Calculated properties

[DFT-PBE] wolframite InTaO4: cell volume V (Z = 2) = 149.8 Å³
[MACE-MPA-0 (machine-learned potential)] chalcopyrite AgGaTe2: volume of the conventional unit cell (16 atoms) = 508.4 Å³
[DFT-PBEsol] Cu3AsS4 (I-42m, #121): cell volume = 284.4 Å³, number of atoms in the cell = 16, volume per atom = 17.78 Å³
[DFT-PBEsol] InGaTe5 (I-4, #82): volume of the unit cell = 443.7 Å³, number of formula units Z = 2, volume per atom = 31.69 Å³
[DFT-r2SCAN] V2WRh (P4/mmm): cell volume V = 56.06 Å³, number of atoms in the cell = 4
[DFT-PBE] Pb2HfTiO6 (Pmm2, #25): unit cell volume (10 atoms) = 139.2 Å³
[DFT-r2SCAN] L12 TaRh3: unit cell volume = 57.68 Å³, number of formula units Z = 1, volume per atom = 14.42 Å³
[MACE-MPA-0 (machine-learned potential)] CrMn2Pd (Fm-3m, #225): unit-cell volume = 222.5 Å³, number of formula units Z = 4
[mBEEF] Cd2HfZn3 (P4/mmm): conventional cell volume = 106.9 Å³, number of formula units Z = 1
[GFN1-xTB (tight binding)] Ga2Al3P5 (Cm): volume of the conventional unit cell = 436.1 Å³, number of formula units Z = 2
[r2SCAN+rVV10] MgP2O6 (C2/c): unit-cell volume (72 atoms) = 832.3 Å³, volume per atom = 11.56 Å³
[DFT-r2SCAN] RbPt4P (P3m1, #156): conventional cell volume = 164.8 Å³, number of atoms in the cell = 6, volume per atom = 27.46 Å³
[DFT-r2SCAN] MgCdS2 (I4_1/amd, #141): cell volume = 305.0 Å³, number of atoms in the cell = 16
[r2SCAN+U] Li2CrO3 (P-1, #2): cell volume V = 231.8 Å³, number of formula units Z = 4
[DFT-r2SCAN] NiNb3Se6 (P6_322, #182): unit cell volume = 398.2 Å³, number of atoms in the cell = 20
[DFT-r2SCAN] Hf2RuPdP2 (P-4m2, #115): unit cell volume = 105.5 Å³, number of atoms in the cell = 6
[DFT (LDA)] MgCdZn4O6 (R3, #146): volume of the conventional unit cell (hexagonal axes) = 434.4 Å³, number of atoms in the cell = 36
[HSE06+D3] CdZn4O5 (I-4m2, #119): cell volume (20 atoms) = 248.2 Å³
[rigid-ion Morse (force field)] Sr2TiGeO6 (Fm-3m, #225): unit-cell volume = 465.4 Å³, number of formula units Z = 4
[r2SCAN+rVV10] Tl2TiF6 (Fm-3m, #225): volume of the unit cell = 603.7 Å³, number of atoms in the cell = 36
[DFT-PBEsol] CdBe2HgS4 (I-42m, #121): volume of the unit cell = 304.1 Å³, number of atoms in the cell = 16, volume per atom = 19.01 Å³
[r2SCAN+rVV10] Sc5Zn2Sb (I4/mcm, #140): unit cell volume (32 atoms) = 670.4 Å³, volume per atom = 20.95 Å³
[TM] NiAu2CuSn2 (Immm, #71): cell volume V (12 atoms) = 206.4 Å³
[DFT-HSE06] Mg6CdO7 (R-3m, #166): cell volume V (hexagonal axes, Z = 6) = 824.0 Å³, volume per atom = 9.810 Å³
[PBE+U] Li8Eu2Nd5Si10 (Cmmm, #65): unit-cell volume = 1013 Å³, number of atoms in the cell = 50, volume per atom = 20.26 Å³
[DFT-r2SCAN] Ag2Al2S3Se (C2, #5): unit cell volume (16 atoms) = 352.2 Å³, volume per atom = 22.01 Å³
[SevenNet-l3i5 (machine-learned potential)] SnSi2 (Imma): cell volume V (12 atoms) = 296.5 Å³
[DFT-HSE06] Y2Fe2In (P2/m): volume of the conventional unit cell = 103.1 Å³, number of atoms in the cell = 5, volume per atom = 20.63 Å³
[DFT-r2SCAN] SnHgSeTe (Pm, #6): volume of the unit cell = 113.7 Å³, number of formula units Z = 1
[DFT-HSE06] pyrochlore Cd2Ta2O7: unit cell volume (Z = 8) = 1127 Å³, volume per atom = 12.81 Å³
[DFT-PBEsol] VMoAlGe3 (Cm, #8): volume of the unit cell = 350.5 Å³, number of atoms in the cell = 24
[DFT-HSE06] Ba8Al12O25 (P-43m, #215): unit-cell volume = 828.0 Å³, number of formula units Z = 1, volume per atom = 18.40 Å³